{"compound": "tetragonal Ti2V2Pd", "space_group": "I4/mmm", "method": "r²SCAN", "energy above hull (E_hull) [meV per atom]": 0.0, "atomization energy per atom [eV atom⁻¹]": 4.85, "total DOS at the Fermi energy [per eV per atom]": 0.89, "bare linear specific-heat coefficient γb [mJ/(mol K²)]": 10.55, "volumetric mass density [g/cm3]": 6.85}
{"compound": "cubic TiNb2V(110) slab", "space_group": "F-43m", "system": "9.0 Å thick", "method": "PBEsol+DMFT", "Sommerfeld coefficient [mJ/(mol K²)]": 30.148}
{"compound": "orthorhombic CrNbO4", "space_group": "Pnc2", "method": "a learned potential, harmonic, on a structure that the potential relaxed and DFT didn't", "MLIP ratio of the top to the bottom of the first phonon gap (1 if gapless)": 1, "MLIP zero-point energy E_ZPE [meV per atom]": 76.0, "vibrational entropy at 298 K from a machine-learning potential [J/(mol K)]": 93.0}
{"compound": "monoclinic La6CBi3", "space_group": "P21/c", "method": "r2SCAN+rVV10", "energy above hull (E_hull) [meV per atom]": 81, "atomization energy per atom [eV atom⁻¹]": 4.87, "total DOS at the Fermi energy [per eV per atom]": 0.58, "bare linear specific-heat coefficient γb [mJ/(mol K²)]": 13.7, "volumetric mass density [g/cm3]": 7.45, "DFT+SOC formation energy [eV atom⁻¹]": -0.790}
{"compound": "Ag3In", "space_group": "I4/mmm", "method": "r²SCAN", "energy above hull (E_hull) [meV per atom]": 10, "atomization energy per atom [eV atom⁻¹]": 2.80, "total DOS at the Fermi energy [per eV per atom]": 0.27, "bare linear specific-heat coefficient γb [mJ/(mol K²)]": 2.52, "volumetric mass density [g/cm3]": 9.92}
{"compound": "tetragonal CoNi2Cu", "space_group": "P4/mmm", "method": "PBEsol+DMFT", "Sommerfeld coefficient [mJ/(mol K²)]": 80.16}
{"compound": "rhombohedral AlAsO3", "space_group": "R-3", "method": "r2SCAN+rVV10, harmonic, at constant volume", "r²SCAN-calculated harmonic lattice heat capacity Cv at 298 K [J/(mol K)]": 85.5}
{"compound": "Na3Bi", "space_group": "Fm-3m", "method": "r2SCAN+rVV10, quasi-harmonic to first order, at constant pressure, with the electrons' part, if any", "r2SCAN-calculated heat capacity Cp at 300 K [J/(mol K)]": 104.4}
{"compound": "tetragonal Co8Pt", "space_group": "I4/mmm", "method": "PBEsol+DMFT", "Sommerfeld coefficient [mJ/(mol K²)]": 113.40}
{"compound": "tetragonal CeB4", "space_group": "P4/mbm", "measured": "density = 5.74 g/cm³ (tetragonal, pycnometry)", "method": "r²SCAN", "energy above hull (E_hull) [meV per atom]": 0.0, "atomization energy per atom [eV atom⁻¹]": 6.41, "total DOS at the Fermi energy [per eV per atom]": 0.56, "bare linear specific-heat coefficient γb [mJ/(mol K²)]": 6.60, "volumetric mass density [g/cm3]": 5.80}
{"compound": "tetragonal VRu2Pd", "space_group": "P4/mmm", "method": "r²SCAN", "energy above hull (E_hull) [meV per atom]": 110, "atomization energy per atom [eV atom⁻¹]": 5.45, "total DOS at the Fermi energy [per eV per atom]": 0.83, "bare linear specific-heat coefficient γb [mJ/(mol K²)]": 7.80, "volumetric mass density [g/cm3]": 10.95}
{"compound": "rhombohedral MgLa2FeSe6", "space_group": "R-3", "method": "PBEsol+DMFT", "Sommerfeld coefficient [mJ/(mol K²)]": 44.32}
{"compound": "monoclinic CaCu4P2", "space_group": "P21/c", "method": "r2SCAN, harmonic", "ratio of upper to lower edge energy of the lowest-energy phonon gap with the r2SCAN meta-GGA (taken as 1 if gapless)": 1.09, "r2SCAN ZPE [meV per atom]": 33.2, "vibrational contribution to the entropy at 298 K using the r²SCAN functional [J/(mol K)]": 231.0}
{"compound": "cubic Ru2NbIn", "space_group": "Fm-3m", "method": "r2SCAN+rVV10, harmonic, at constant volume", "r²SCAN-calculated harmonic lattice heat capacity Cv at 298 K [J/(mol K)]": 93.6}
{"compound": "Sr2Pt2In", "space_group": "Immm", "method": "r²SCAN", "energy above hull (E_hull) [meV per atom]": 42, "atomization energy per atom [eV atom⁻¹]": 4.35, "total DOS at the Fermi energy [per eV per atom]": 0.50, "bare linear specific-heat coefficient γb [mJ/(mol K²)]": 5.95, "volumetric mass density [g/cm3]": 8.96, "DFT+SOC formation energy [eV atom⁻¹]": -0.845}
{"compound": "cubic Mn3Co8Si5", "space_group": "Pm-3m", "method": "r²SCAN", "constant-volume heat capacity at 50 K [J/(mol K)]": 29, "constant-volume heat capacity at 100 K [J/(mol K)]": 147, "constant-volume heat capacity at 200 K [J/(mol K)]": 296, "constant-volume heat capacity at 298 K [J/(mol K)]": 347, "constant-volume heat capacity at 600 K [J/(mol K)]": 386, "constant-volume heat capacity at 1000 K [J/(mol K)]": 394}